First-principles data

1. Cs5I4Cl (#71): r²SCAN+rVV10 electron DOS mass m_de 0.37 mₑ, effective density of states for electrons at T = 300 K 5.7e+18 cm⁻³, energy difference between the first and second conduction bands 0.41 eV, hole effective mass 2.5 mₑ, valence band DOS mass 6.1 mₑ, effective density of states for holes at T = 300 K 3.8e+20 cm⁻³
2. Sn5BaTe6 (#12): r²SCAN+rVV10 electron DOS mass m_de 0.29 mₑ, effective density of states for electrons at T = 300 K 3.9e+18 cm⁻³, energy difference between the first and second conduction bands 0.20 eV, hole effective mass 0.15 mₑ, valence band DOS mass 0.16 mₑ, effective density of states for holes at T = 300 K 1.7e+18 cm⁻³
3. modified spinel zinc orthosilicate: r2SCAN meta-GGA electron DOS mass m_de 0.33 mₑ, effective density of states for electrons at T = 300 K 4.8e+18 cm⁻³, energy difference between the first and second conduction bands 2.48 eV, hole effective mass 1.6 mₑ, valence band DOS mass 3.1 mₑ, effective density of states for holes at T = 300 K 1.4e+20 cm⁻³
4. NbTiBiO6 (#163): r2SCAN meta-GGA electron DOS mass m_de 2.7 mₑ, effective density of states for electrons at T = 300 K 1.1e+20 cm⁻³, energy difference between the first and second conduction bands 0.01 eV, hole effective mass 0.57 mₑ, valence band DOS mass 0.56 mₑ, effective density of states for holes at T = 300 K 1.1e+19 cm⁻³
5. C5H7N11O6 (#2): r²SCAN+rVV10 electron DOS mass m_de 6.0 mₑ, effective density of states for electrons at T = 300 K 3.6e+20 cm⁻³, energy difference between the first and second conduction bands 0.07 eV, hole effective mass 17 mₑ, valence band DOS mass 9.7 mₑ, effective density of states for holes at T = 300 K 7.5e+20 cm⁻³
6. MgKAs (#129): r²SCAN+rVV10 electron DOS mass m_de 0.18 mₑ, effective density of states for electrons at T = 300 K 1.9e+18 cm⁻³, energy difference between the first and second conduction bands 0.52 eV, hole effective mass 0.81 mₑ, valence band DOS mass 3.1 mₑ, effective density of states for holes at T = 300 K 1.3e+20 cm⁻³
7. NpCd2TlO6 (#146): r2SCAN meta-GGA electron DOS mass m_de 39 mₑ, effective density of states for electrons at T = 300 K 6e+21 cm⁻³, energy difference between the first and second conduction bands 0.69 eV, hole effective mass 4.5 mₑ, valence band DOS mass 12 mₑ, effective density of states for holes at T = 300 K 1e+21 cm⁻³
8. MgAgSrF6 (#102): r2SCAN meta-GGA electron DOS mass m_de 19 mₑ, effective density of states for electrons at T = 300 K 2.1e+21 cm⁻³, energy difference from the first conduction band to the next with the same spin 0.00 eV, valence band DOS mass 36 mₑ, effective density of states for holes at T = 300 K 5.5e+21 cm⁻³, spacing between the uppermost valence band and the next one of like spin 0.00 eV
9. C23H34O3 (#1): r²SCAN+rVV10 electron DOS mass m_de 15 mₑ, effective density of states for electrons at T = 300 K 1.4e+21 cm⁻³, energy difference between the first and second conduction bands 1.07 eV, valence band DOS mass 17 mₑ, effective density of states for holes at T = 300 K 1.8e+21 cm⁻³, VB1–VB2 splitting 0.34 eV
10. BaCuCmTe3 (Cmcm): r²SCAN+rVV10 electron DOS mass m_de 0.65 mₑ, effective density of states for electrons at T = 300 K 1.3e+19 cm⁻³, energy difference from the first conduction band to the next with the same spin 0.50 eV, hole effective mass 0.53 mₑ, valence band DOS mass 0.65 mₑ, effective density of states for holes at T = 300 K 1.3e+19 cm⁻³
11. Cs2YScTe4 (P2/m): r²SCAN+rVV10 electron DOS mass m_de 1.2 mₑ, effective density of states for electrons at T = 300 K 3.3e+19 cm⁻³, energy difference between the first and second conduction bands 0.01 eV, hole effective mass 0.50 mₑ, valence band DOS mass 1.0 mₑ, effective density of states for holes at T = 300 K 2.7e+19 cm⁻³
12. MoO3 (P63): r2SCAN meta-GGA electron DOS mass m_de 2.6 mₑ, effective density of states for electrons at T = 300 K 1.1e+20 cm⁻³, energy difference between the first and second conduction bands 0.40 eV, hole effective mass 4.2 mₑ, valence band DOS mass 11 mₑ, effective density of states for holes at T = 300 K 8.6e+20 cm⁻³